First-principles data

| Crystal | Space group | Case | Functional | Result |
|---|---|---|---|---|
| Ba2Zr3S8 | C2/m | at 300 K | r²SCAN+rVV10 | third- to second-order force ratio F3/F2 in percent at classical thermal displacements 19; Γ_4ph as a percentage of Γ_total for heat-carrying phonons 6; percentage contribution of tunneling to thermal conductivity 8 |
| AlSiAsSe | P3m1 | at 600 K | r²SCAN+rVV10 | third- to second-order force ratio F3/F2 in percent at classical thermal displacements 23; Γ_4ph as a percentage of Γ_total for heat-carrying phonons 17; percentage contribution of tunneling to thermal conductivity 0.00 |
| Sr₂Ca₂SbAsO | I4mm | at 600 K | r²SCAN+rVV10 | third- to second-order force ratio F3/F2 in percent at classical thermal displacements 22; Γ_4ph as a percentage of Γ_total for heat-carrying phonons 19; percentage contribution of tunneling to thermal conductivity 10 |
| CaIn₂As₂ | R-3m | at 600 K | r²SCAN+rVV10 | third- to second-order force ratio F3/F2 in percent at classical thermal displacements 29; Γ_4ph as a percentage of Γ_total for heat-carrying phonons 12; percentage contribution of tunneling to thermal conductivity 6 |
| Y2CuAuO4 | P-6m2 | at 600 K | DFT-r2SCAN | third- to second-order force ratio F3/F2 in percent at classical thermal displacements 27; Γ_4ph as a percentage of Γ_total for heat-carrying phonons 22; percentage contribution of tunneling to thermal conductivity 5 |
| Ba₂ZnBiAs | P2₁/m | at 300 K | r²SCAN+rVV10 | third- to second-order force ratio F3/F2 in percent at classical thermal displacements 22; Γ_4ph as a percentage of Γ_total for heat-carrying phonons 11; percentage contribution of tunneling to thermal conductivity 6 |
| ZnBeSe₂ | Pna2₁ | at 600 K | DFT-r2SCAN | third- to second-order force ratio F3/F2 in percent at classical thermal displacements 26; Γ_4ph as a percentage of Γ_total for heat-carrying phonons 14; percentage contribution of tunneling to thermal conductivity 3 |
| CdIn4As4S | R3m | at 300 K | r²SCAN+rVV10 | third- to second-order force ratio F3/F2 in percent at classical thermal displacements 19; Γ_4ph as a percentage of Γ_total for heat-carrying phonons 28; percentage contribution of tunneling to thermal conductivity 1 |
| LaY₇O₁₂ | C2/c | at 300 K | DFT-r2SCAN | third- to second-order force ratio F3/F2 in percent at classical thermal displacements 14; Γ_4ph as a percentage of Γ_total for heat-carrying phonons 3; percentage contribution of tunneling to thermal conductivity 8 |
| BaSO4 | Pnma | at 300 K | DFT-r2SCAN | third- to second-order force ratio F3/F2 in percent at classical thermal displacements 13 |
| ν-SmBO₃ | - | at 300 K | DFT-r2SCAN | third- to second-order force ratio F3/F2 in percent at classical thermal displacements 13; Γ_4ph as a percentage of Γ_total for heat-carrying phonons 11; percentage contribution of tunneling to thermal conductivity 12 |
| Rb₂Nb₆VCl₁₈ | R-3 | at 300 K | r²SCAN+U | third- to second-order force ratio F3/F2 in percent at classical thermal displacements 16; Γ_4ph as a percentage of Γ_total for heat-carrying phonons 13; percentage contribution of tunneling to thermal conductivity 13 |
| Li₆MoN₄ | P4₂/nmc | at 600 K | DFT-r2SCAN | third- to second-order force ratio F3/F2 in percent at classical thermal displacements 23; Γ_4ph as a percentage of Γ_total for heat-carrying phonons 9; percentage contribution of tunneling to thermal conductivity 18 |
| La2SiO5 | C2/c | at 600 K | DFT-r2SCAN | third- to second-order force ratio F3/F2 in percent at classical thermal displacements 20; Γ_4ph as a percentage of Γ_total for heat-carrying phonons 28; percentage contribution of tunneling to thermal conductivity 49 |
| Cu₂FeAsO₆ | P1 | at 600 K | r²SCAN+U | third- to second-order force ratio F3/F2 in percent at classical thermal displacements 21; Γ_4ph as a percentage of Γ_total for heat-carrying phonons 10; percentage contribution of tunneling to thermal conductivity 22 |
| NiPt₃Si₄ | P2₁/m | at 600 K | DFT-r2SCAN | third- to second-order force ratio F3/F2 in percent at classical thermal displacements 26; Γ_4ph as a percentage of Γ_total for heat-carrying phonons 14; percentage contribution of tunneling to thermal conductivity 11 |
| La₂FeGaO₆ | P2₁/c | at 300 K | r²SCAN+U | third- to second-order force ratio F3/F2 in percent at classical thermal displacements 14; Γ_4ph as a percentage of Γ_total for heat-carrying phonons 6; percentage contribution of tunneling to thermal conductivity 12 |
| MnSiN₂ | Pna2₁ | at 600 K | DFT-r2SCAN | third- to second-order force ratio F3/F2 in percent at classical thermal displacements 19; Γ_4ph as a percentage of Γ_total for heat-carrying phonons 9; percentage contribution of tunneling to thermal conductivity 2 |
| Ba₃PtSe₂ | Immm | at 600 K | r²SCAN+rVV10 | third- to second-order force ratio F3/F2 in percent at classical thermal displacements 28; Γ_4ph as a percentage of Γ_total for heat-carrying phonons 19; percentage contribution of tunneling to thermal conductivity 8 |
| TlCuZrS3 | Cmcm | at 300 K | DFT-r2SCAN | third- to second-order force ratio F3/F2 in percent at classical thermal displacements 22; Γ_4ph as a percentage of Γ_total for heat-carrying phonons 19; percentage contribution of tunneling to thermal conductivity 11 |
| ScOI | C2/m | at 300 K | r²SCAN+rVV10 | third- to second-order force ratio F3/F2 in percent at classical thermal displacements 15; Γ_4ph as a percentage of Γ_total for heat-carrying phonons 13; percentage contribution of tunneling to thermal conductivity 5 |
| SrCrP₂O₇ | P2₁/c | at 300 K | r²SCAN+U | third- to second-order force ratio F3/F2 in percent at classical thermal displacements 13; Γ_4ph as a percentage of Γ_total for heat-carrying phonons 8; percentage contribution of tunneling to thermal conductivity 17 |
| Ba₂CePtO₆ | Fm-3m | at 300 K | DFT-r2SCAN | third- to second-order force ratio F3/F2 in percent at classical thermal displacements 14; Γ_4ph as a percentage of Γ_total for heat-carrying phonons 17; percentage contribution of tunneling to thermal conductivity 6 |
| MgNiCoF₆ | P-31c | at 600 K | r²SCAN+U | third- to second-order force ratio F3/F2 in percent at classical thermal displacements 27; Γ_4ph as a percentage of Γ_total for heat-carrying phonons 10; percentage contribution of tunneling to thermal conductivity 18 |